First-principles data

crystal & space group & method & remark & result \\
\hline
Sr2RuCuO6 & I4/m & MACE-MPA-0 (machine-learned potential) & - & unit-cell volume (20 atoms) 250.2 Å³ \\
Ge2SSe & R-3m & DFT-PBEsol & - & unit-cell volume (hexagonal axes) 242.9 Å³; number of atoms in the cell 12; volume per atom 20.25 Å³ \\
L12 Fe3Ge & - & PET-OMat-S (machine-learned potential) & - & unit-cell volume 47.97 Å³; number of formula units Z 1 \\
WMo2S5Te & P3m1 & rVV10 & - & unit-cell volume 176.8 Å³; number of formula units Z 1; volume per atom 19.65 Å³ \\
Fe2Al13 & P-1 & DFT (r2SCAN) & - & unit-cell volume (15 atoms) 223.4 Å³ \\
KInTe2 & I4/mcm & DFT (r2SCAN) & - & unit-cell volume 563.3 Å³; number of atoms in the cell 16 \\
MgCo6Si4Ge2 & P3m1 & PET-OMat-S (machine-learned potential) & - & unit-cell volume 160.4 Å³; number of formula units Z 1 \\
Dy31SbO48 & R3 & DFT (r2SCAN) & - & unit-cell volume (hexagonal axes) 3578 Å³; number of formula units Z 3 \\
Ni3Fe & I4/mmm & DFT (LDA) & - & unit-cell volume (8 atoms) 81.78 Å³ \\
Cu2MoO5 & C2/m & DFT-PBEsol & doubtful & unit-cell volume 422.8 Å³; number of atoms in the cell 32; volume per atom 13.21 Å³ \\
SiO2 (silicon(IV) oxide) & Ima2 & PET-OMat-S (machine-learned potential) & - & unit-cell volume (24 atoms) 442.4 Å³ \\
SnGe3Te4 & Cm & PET-OMat-S (machine-learned potential) & - & unit-cell volume 474.9 Å³; number of formula units Z 2 \\
C10H13BrO2 & P21 & r2SCAN+rVV10 & - & unit-cell volume (52 atoms) 467.5 Å³ \\
SrAlB2O6 & R-3 & DFT (r2SCAN) & - & unit-cell volume (hexagonal axes) 325.3 Å³; number of atoms in the cell 30 \\
Ta2TiGe2Si4 & C222 & DFT-PBE & - & unit-cell volume (18 atoms) 271.4 Å³ \\
LuFe2O4 & R-3m & CHGNet 0.3.0 (machine-learned potential) & - & unit-cell volume (hexagonal axes) 263.0 Å³; number of formula units Z 3 \\
SrLaAgGe & F-43m & DFT-PBEsol & - & unit-cell volume (16 atoms) 424.1 Å³ \\
Cd2ZnS2Se & P3m1 & PBE+D3(BJ) & - & unit-cell volume (Z = 1) 146.9 Å³ \\
BaRh2In & R-3m & SevenNet-0 (machine-learned potential) & - & unit-cell volume (hexagonal axes) 308.2 Å³; number of atoms in the cell 12; volume per atom 25.68 Å³ \\
TlHgCl3 & Pnma & SCAN & - & unit-cell volume 564.2 Å³; number of formula units Z 4 \\
AuZrTe5 & Cmcm & r2SCAN+rVV10 & - & unit-cell volume 898.8 Å³; number of atoms in the cell 28; volume per atom 32.10 Å³ \\
Y2SnTe & P4/mmm & r2SCAN+rVV10 & - & unit-cell volume 117.8 Å³; number of atoms in the cell 4 \\
ZrSn3Se2S6 & C2/m & DFT (LDA) & - & unit-cell volume (24 atoms) 533.0 Å³ \\
PbGe3 & R-3m & DFT (LDA) & - & unit-cell volume (hexagonal axes) 611.4 Å³; number of formula units Z 6; volume per atom 25.47 Å³ \\